DFT results

NaCu2S2 (Pnnm) / DFT-r2SCAN / width of the clear window above the lowest plasmon 0.14 eV / width of the hyperbolic range of photon energy 1.24 eV / chroma C* 26 / lightness L* 48 / redness a* 20 / yellowness b* 16
orthorhombic Hg2 S6 Ta3 (Amm2) / r2SCAN+rVV10 / width of the clear window above the lowest plasmon 0.00 eV / width of the hyperbolic range of photon energy 0.48 eV / chroma C* 11 / lightness L* 53 / redness a* -5 / yellowness b* -10